Calculated properties

r²SCAN with spin–orbit coupling predicts that MgP2Sr2 [Cmc2_1] has an intrinsic a-axis thermopower at 900 K of -585 uV/K, an intrinsic Seebeck coefficient along the b axis at 900 K of -269 uV/K and a thermopower S (undoped, c direction, 900 K) of -411 uV/K. r²SCAN with spin–orbit coupling predicts that Ge3As2Te6 [R3m] (remark: The undoped crystal's own electrons and holes change the coefficient by 10 μV/K or more up to 10²⁰ per cm³ at 300 K, up to 10²⁰ at 600 K and up to 10²⁰ at 900 K, and the second set's often at heavier doping and lower temperature too. Those values hang on the overlap, and on giving electrons and holes the same relaxation time. r2SCAN can close a real gap. HSE06 gives these bands no gap) has a 300 K thermoelectric power (TEP) without doping of 48 uV/K, a 600 K thermoelectric power (TEP) without doping of 36 uV/K and a 900 K thermoelectric power (TEP) without doping of 24 uV/K. r²SCAN with spin–orbit coupling predicts that Se6Sn2Te [C2/m] (remark: The undoped crystal's own electrons and holes change the coefficient by 10 μV/K or more up to 10¹⁹ per cm³ at 600 K and up to 10²⁰ at 900 K, and the second set's often at heavier doping and lower temperature too. Those values, of which some even have their sign reversed, hang on the gap, and on giving electrons and holes the same relaxation time. r2SCAN usually makes a gap too narrow. HSE06 gives these bands a gap of 0.58 eV) has a Seebeck coefficient α (undoped, direction of maximum σ, T = 300 K) of -339 uV/K, a Seebeck coefficient α (undoped, direction of maximum σ, T = 600 K) of -204 uV/K, a Seebeck coefficient α (undoped, direction of maximum σ, T = 900 K) of -149 uV/K, an intrinsic S at T = 300 K along the principal axis with the second-largest σ of 179 uV/K, an intrinsic S at T = 600 K along the principal axis with the second-largest σ of 69 uV/K and an intrinsic S at T = 900 K along the principal axis with the second-largest σ of 25 uV/K. r²SCAN with spin–orbit coupling gives CuDyOSe [P4/nmm] a 900 K thermoelectric power (TEP) without doping of -588 uV/K. r²SCAN with spin–orbit coupling gives CaGeMg [Pnma] (remark: The undoped crystal's own electrons and holes change the coefficient by 10 μV/K or more up to 10¹⁸ per cm³ at 300 K, up to 10¹⁹ at 600 K and up to 10²⁰ at 900 K, and the second set's often at heavier doping and lower temperature too. Those values, of which some even have their sign reversed, hang on the gap, and on giving electrons and holes the same relaxation time. r2SCAN usually makes a gap too narrow. HSE06 gives these bands a gap of 0.27 eV) a thermopower S (undoped, c direction, 900 K) of -78 uV/K. HSE06 with spin–orbit coupling gives P2SrZn2 [P-3m1] a 900 K thermoelectric power (TEP) without doping of -149 uV/K. HSE06 with spin–orbit coupling gives Al2SeSi [I-42d] a 900 K thermoelectric power (TEP) without doping of -288 uV/K. r²SCAN with spin–orbit coupling predicts that InPPd5 [P4/mmm] (remark: The undoped crystal's own electrons and holes change the coefficient by 10 μV/K or more up to 10²¹ per cm³ at 300 K, up to 10²¹ at 600 K and up to 10²¹ at 900 K, and the second set's often at heavier doping and lower temperature too. Those values, of which some even have their sign reversed, hang on the overlap, and on giving electrons and holes the same relaxation time. r2SCAN can close a real gap) has a 300 K thermoelectric power (TEP) without doping of -1 uV/K, a 600 K thermoelectric power (TEP) without doping of -3 uV/K and a 900 K thermoelectric power (TEP) without doping of -4 uV/K. HSE06 with spin–orbit coupling predicts that hafnium disulfide [R-3m] has a 900 K thermoelectric power (TEP) without doping of -302 uV/K. r²SCAN with spin–orbit coupling predicts that Be2SnGeP4 [I-4] has a 600 K thermoelectric power (TEP) without doping of 80 uV/K and a 900 K thermoelectric power (TEP) without doping of 85 uV/K. r²SCAN with spin–orbit coupling gives lead selenide [Cmcm] (remark: The undoped crystal's own electrons and holes change the coefficient by 10 μV/K or more up to 10¹⁹ per cm³ at 900 K, and the second set's often at heavier doping and lower temperature too. Those values hang on the gap, and on giving electrons and holes the same relaxation time. r2SCAN usually makes a gap too narrow. HSE06 gives these bands a gap of 0.88 eV) a 600 K thermoelectric power (TEP) without doping of 64 uV/K and a 900 K thermoelectric power (TEP) without doping of 3 uV/K. r²SCAN with spin–orbit coupling gives AgScCr2O8 [I-4m2] (remark: The undoped crystal's own electrons and holes change the coefficient by 10 μV/K or more up to 10¹⁸ per cm³ at 600 K and up to 10¹⁹ at 900 K, and the second set's often at heavier doping and lower temperature too. Those values, of which some even have their sign reversed, hang on the gap, and on giving electrons and holes the same relaxation time. r2SCAN usually makes a gap too narrow. HSE06 gives these bands a gap of 1.73 eV) a 600 K thermoelectric power (TEP) without doping of -367 uV/K and a 900 K thermoelectric power (TEP) without doping of -313 uV/K. r²SCAN with spin–orbit coupling predicts that GeTeTh [I4/mmm] (remark: The undoped crystal's own electrons and holes change the coefficient by 10 μV/K or more up to 10²⁰ per cm³ at 300 K, up to 10²¹ at 600 K and up to 10²¹ at 900 K, and the second set's often at heavier doping and lower temperature too. Those values, of which some even have their sign reversed, hang on the overlap, and on giving electrons and holes the same relaxation time. r2SCAN can close a real gap. HSE06 gives these bands no gap) has a 600 K thermoelectric power (TEP) without doping of -19 uV/K and a 900 K thermoelectric power (TEP) without doping of -12 uV/K. r²SCAN with spin–orbit coupling gives AsSbTe3 [C2/m] (remark: The undoped crystal's own electrons and holes change the coefficient by 10 μV/K or more up to 10¹⁸ per cm³ at 300 K, up to 10¹⁹ at 600 K and up to 10²⁰ at 900 K, and the second set's often at heavier doping and lower temperature too. Those values, of which some even have their sign reversed, hang on the gap, and on giving electrons and holes the same relaxation time. r2SCAN usually makes a gap too narrow. HSE06 gives these bands a gap of 0.35 eV) a Seebeck coefficient α (undoped, direction of maximum σ, T = 300 K) of -187 uV/K, a Seebeck coefficient α (undoped, direction of maximum σ, T = 600 K) of -186 uV/K, a Seebeck coefficient α (undoped, direction of maximum σ, T = 900 K) of -138 uV/K, an intrinsic S at T = 300 K along the principal axis with the second-largest σ of 342 uV/K, an intrinsic S at T = 600 K along the principal axis with the second-largest σ of 64 uV/K and an intrinsic S at T = 900 K along the principal axis with the second-largest σ of -51 uV/K. r²SCAN with spin–orbit coupling gives SrIn2N2 [P63/mmc] (remark: The undoped crystal's own electrons and holes change the coefficient by 10 μV/K or more up to 10¹⁹ per cm³ at 900 K, and the second set's often at heavier doping and lower temperature too. Those values hang on the gap, and on giving electrons and holes the same relaxation time. r2SCAN usually makes a gap too narrow. HSE06 gives these bands a gap of 1.12 eV) a 600 K thermoelectric power (TEP) without doping of -271 uV/K and a 900 K thermoelectric power (TEP) without doping of -208 uV/K. r²SCAN with spin–orbit coupling predicts that Bi2OSr4 [P2_1/m] (remark: The undoped crystal's own electrons and holes change the coefficient by 10 μV/K or more up to 10¹⁹ per cm³ at 600 K and up to 10²⁰ at 900 K, and the second set's often at heavier doping and lower temperature too. Those values, of which some even have their sign reversed, hang on the gap, and on giving electrons and holes the same relaxation time. r2SCAN usually makes a gap too narrow. HSE06 gives these bands a gap of 0.14 eV) has a Seebeck coefficient S of the undoped material at 300 K along the principal axis of lowest conductivity of -198 uV/K, a Seebeck coefficient S of the undoped material at 600 K along the principal axis of lowest conductivity of 6 uV/K and a Seebeck coefficient S of the undoped material at 900 K along the principal axis of lowest conductivity of 80 uV/K. r²SCAN with spin–orbit coupling predicts that stannite Cu2HgSiTe4 (remark: The undoped crystal's own electrons and holes change the coefficient by 10 μV/K or more up to 10¹⁸ per cm³ at 300 K, up to 10¹⁹ at 600 K and up to 10²⁰ at 900 K, and the second set's often at heavier doping and lower temperature too. Those values, of which some even have their sign reversed, hang on the gap, and on giving electrons and holes the same relaxation time. r2SCAN usually makes a gap too narrow. HSE06 gives these bands a gap of 0.65 eV) has an intrinsic a-axis thermopower at 300 K of -190 uV/K, an intrinsic a-axis thermopower at 600 K of -136 uV/K, an intrinsic a-axis thermopower at 900 K of -117 uV/K, a thermopower S (undoped, c direction, 300 K) of -36 uV/K, a thermopower S (undoped, c direction, 600 K) of -20 uV/K and a thermopower S (undoped, c direction, 900 K) of -6 uV/K. r²SCAN with spin–orbit coupling gives CuAu-ordered copper indium sulfide [P-4m2] (remark: The undoped crystal's own electrons and holes change the coefficient by 10 μV/K or more up to 10¹⁹ per cm³ at 600 K and up to 10²⁰ at 900 K, and the second set's often at heavier doping and lower temperature too. Those values, of which some even have their sign reversed, hang on the gap, and on giving electrons and holes the same relaxation time. r2SCAN usually makes a gap too narrow. HSE06 gives these bands a gap of 1.12 eV) a 300 K thermoelectric power (TEP) without doping of -396 uV/K, a 600 K thermoelectric power (TEP) without doping of -182 uV/K and a 900 K thermoelectric power (TEP) without doping of -119 uV/K. HSE06 with spin–orbit coupling gives Ge2SiSn [I-42d] a 600 K thermoelectric power (TEP) without doping of -245 uV/K and a 900 K thermoelectric power (TEP) without doping of -173 uV/K. HSE06 with spin–orbit coupling gives cuprite cuprous oxide a 900 K thermoelectric power (TEP) without doping of -514 uV/K. r²SCAN with spin–orbit coupling gives orthorhombic perovskite strontium plumbate (remark: The undoped crystal's own electrons and holes change the coefficient by 10 μV/K or more up to 10¹⁹ per cm³ at 900 K, and the second set's often at heavier doping and lower temperature too. Those values hang on the gap, and on giving electrons and holes the same relaxation time. r2SCAN usually makes a gap too narrow) a 600 K thermoelectric power (TEP) without doping of -344 uV/K and a 900 K thermoelectric power (TEP) without doping of -316 uV/K. HSE06 with spin–orbit coupling predicts that wurtzite-stannite Cu2HgSe4Si has a 600 K thermoelectric power (TEP) without doping of -646 uV/K and a 900 K thermoelectric power (TEP) without doping of -431 uV/K. r²SCAN with spin–orbit coupling gives AgC2O2 [P2_1/c] a Seebeck coefficient α (undoped, direction of maximum σ, T = 900 K) of -759 uV/K, an intrinsic S at T = 900 K along the principal axis with the second-largest σ of -764 uV/K and a Seebeck coefficient S of the undoped material at 900 K along the principal axis of lowest conductivity of -677 uV/K. HSE06 with spin–orbit coupling gives Cd2Hg2MgTe5 [I-4m2] an intrinsic a-axis thermopower at 600 K of -460 uV/K, an intrinsic a-axis thermopower at 900 K of -298 uV/K, a thermopower S (undoped, c direction, 600 K) of -596 uV/K and a thermopower S (undoped, c direction, 900 K) of -421 uV/K. r²SCAN with spin–orbit coupling predicts that Ag3SbS4 [Pmn21] (remark: The undoped crystal's own electrons and holes change the coefficient by 10 μV/K or more up to 10¹⁸ per cm³ at 600 K and up to 10¹⁹ at 900 K, and the second set's often at heavier doping and lower temperature too. Those values, of which some even have their sign reversed, hang on the gap, and on giving electrons and holes the same relaxation time. r2SCAN usually makes a gap too narrow. HSE06 gives these bands a gap of 1.20 eV) has an intrinsic a-axis thermopower at 600 K of -285 uV/K, an intrinsic a-axis thermopower at 900 K of -202 uV/K, an intrinsic Seebeck coefficient along the b axis at 300 K of -762 uV/K, an intrinsic Seebeck coefficient along the b axis at 600 K of -393 uV/K and an intrinsic Seebeck coefficient along the b axis at 900 K of -267 uV/K. r²SCAN with spin–orbit coupling gives scandium(III) telluride [P-31c] (remark: The undoped crystal's own electrons and holes change the coefficient by 10 μV/K or more up to 10¹⁸ per cm³ at 300 K, up to 10¹⁹ at 600 K and up to 10²⁰ at 900 K, and the second set's often at heavier doping and lower temperature too. Those values hang on the gap, and on giving electrons and holes the same relaxation time. r2SCAN usually makes a gap too narrow. HSE06 gives these bands a gap of 0.54 eV) a 300 K thermoelectric power (TEP) without doping of 209 uV/K, a 600 K thermoelectric power (TEP) without doping of 135 uV/K and a 900 K thermoelectric power (TEP) without doping of 115 uV/K. r²SCAN with spin–orbit coupling predicts that ClHg2P3 [C2/c] has a Seebeck coefficient α (undoped, direction of maximum σ, T = 900 K) of -142 uV/K, an intrinsic S at T = 900 K along the principal axis with the second-largest σ of -344 uV/K and a Seebeck coefficient S of the undoped material at 900 K along the principal axis of lowest conductivity of -204 uV/K. r²SCAN with spin–orbit coupling gives Ca3GeO [Pnma] (remark: The undoped crystal's own electrons and holes change the coefficient by 10 μV/K or more up to 10¹⁸ per cm³ at 600 K and up to 10¹⁹ at 900 K, and the second set's often at heavier doping and lower temperature too. Those values hang on the gap, and on giving electrons and holes the same relaxation time. r2SCAN usually makes a gap too narrow. HSE06 gives these bands a gap of 0.65 eV) a thermopower S (undoped, c direction, 600 K) of 19 uV/K and a thermopower S (undoped, c direction, 900 K) of 33 uV/K. HSE06 with spin–orbit coupling gives PtSe2 [R-3m] an intrinsic a-axis thermopower at 600 K of -463 uV/K, an intrinsic a-axis thermopower at 900 K of -310 uV/K, a thermopower S (undoped, c direction, 600 K) of -103 uV/K and a thermopower S (undoped, c direction, 900 K) of -133 uV/K. HSE06 with spin–orbit coupling predicts that Cs2Se3 [Cmc2_1] has an intrinsic a-axis thermopower at 900 K of -931 uV/K and a thermopower S (undoped, c direction, 900 K) of -805 uV/K. HSE06 with spin–orbit coupling gives PdPS [Pbcn] an intrinsic a-axis thermopower at 900 K of 916 uV/K, an intrinsic Seebeck coefficient along the b axis at 900 K of -669 uV/K and a thermopower S (undoped, c direction, 900 K) of -832 uV/K. HSE06 with spin–orbit coupling predicts that CdSnAsP [I212121] has an intrinsic a-axis thermopower at 600 K of -460 uV/K, an intrinsic a-axis thermopower at 900 K of -293 uV/K, an intrinsic Seebeck coefficient along the b axis at 600 K of -472 uV/K, an intrinsic Seebeck coefficient along the b axis at 900 K of -295 uV/K, a thermopower S (undoped, c direction, 600 K) of -459 uV/K and a thermopower S (undoped, c direction, 900 K) of -292 uV/K.